First-principles data

At the r²SCAN+rVV10 level, Pu3K3SbS8 (space group R-3m) shows a total magnetic moment per formula unit of 14.00 μB.
At the SCAN level, Heusler Co2FeGe shows a total spin moment of 6.02 μB per formula unit.
At the r2SCAN level, Ca11Sn(O2)6F12 (space group P1) shows a magnetic moment of 0.00 μB/formula unit.
According to PBE0, SrCuHf7O16 (space group P1) (remark: the magnetic order is undecided) has a total spin moment of 1.0 μB per formula unit.
According to r2SCAN, MnWFeB2 (space group Cmmm) (remark: other calculations of this phase find no net moment) has a magnetic moment of 4.06 μB per formula unit.
According to PBEsol, Fe2La3N6 (space group I4/mmm) (remark: other calculations of this phase find no net moment) has a net moment per formula unit of 4.99 μB.
According to WC, TiHf2Sb (space group P4/mmm) has a total magnetic moment of 0.23 μB/formula unit.
At the HSEsol level, MgCdSeS (space group P3m1) shows a magnetic moment of 0.00 μB per formula unit.
At the r2SCAN level, Th2CN (space group R-3m) shows a total magnetic moment of 0.00 μB per formula unit.
According to r2SCAN, Os5Mo2Th3 (space group R-3m) has a net magnetic moment per f.u. of 0.00 μB.
At the r2SCAN level, Fe8NbY3 (space group R3m) shows a net magnetic moment of 14.13 μB/formula unit.
At the r2SCAN level, Sc6MoO12 (space group R-3) shows a total spin moment of 0.00 μB/formula unit.
According to r2SCAN, Mn5ZnS8 (space group F-43m) has a net magnetic moment per f.u. of 11.00 μB.
At the r2SCAN level, Ni2NpGe2 (space group I4/mmm) (remark: not the ground state) shows a net magnetic moment of 4.36 μB per formula unit.
According to PBE, chromium disulfide (space group I-42d) has a magnetic moment of 2.00 μB/formula unit.
According to r²SCAN+U, Mo2Pr2O7 (space group I41/a) (remark: 4f moments left out) has a total magnetic moment of 4.00 μB per formula unit.
At the r2SCAN level, Pb2B2O5 (space group P1) shows a magnetic moment of 0.00 μB per formula unit.
At the r2SCAN level, cerium disilicide (space group P6/mmm) shows a total magnetic moment per formula unit of 0.00 μB.
According to r²SCAN+rVV10, yttrium trinitrate (space group P21/c) has a total magnetic moment of 0.00 μB per formula unit.
At the PBEsol level, EuB6 (space group Pm-3m) shows a total spin moment of 6.77 μB per formula unit.
At the r2SCAN level, Ga2ZnLi6 (space group Cmcm) shows a net magnetic moment of 0.00 μB per formula unit.
At the r2SCAN level, TmCoSi (space group Pnma) (remark: 4f moments left out) shows a net magnetic moment of 0.00 μB/formula unit.
At the r²SCAN+rVV10 level, Sn2BaS3 (space group P21/m) shows a net magnetic moment of 0.00 μB/formula unit.
At the r2SCAN level, EuAlTeO6 (space group P312) shows a magnetic moment of 6.00 μB per formula unit.